DFT results

Pr2NiO4 (space group P42/ncm) was studied in r²SCAN+U and HSE06, where its strongest infrared line wavenumber equals 264 1/cm, its band strength A of the most intense IR absorption equals 1193 km/mol, its total IR intensity equals 5432 km/mol and its frequency of the highest polar LO mode equals 690 1/cm.